Simulation summary

When NiP4O11 (space group P21/c, no. 14) is calculated with r2SCAN+U, the unit cell volume (Z = 4) is 832.0 Å³.